We ran GGA-PBEsol on MgTiCl6 [R-3] and found that its cell volume (hexagonal axes, 24 atoms) is 526.8 Å³.
We ran r²SCAN on NiRh3Al5O [P-4m2] and found that its unit cell volume is 252.4 Å³ and its number of atoms in the cell is 20.
When MnFeB [#15] is calculated with r²SCAN, the volume of the conventional unit cell is 225.6 Å³ and the number of atoms in the cell is 24.
We ran AM05 on ZrAgAl [Imma] and found that its unit cell volume is 214.6 Å³ and its number of formula units Z is 4.